Simulation summary

Na2ZnGeS4 (I-4) by r²SCAN → maximum thickness-mode coupling k_t² for longitudinal bulk acoustic waves 5.9 %, e$_{33}$,max 0.53 C/m2, largest thin-film transverse piezoelectric coefficient e31,f 1.38 C/m2, highest thin-film figure of merit for energy harvesting (e31,f²/ε) 19.2 GPa, hydrostatic piezoelectric strain constant 0.0 pC/N, max. thickness-shear k² 34.4 %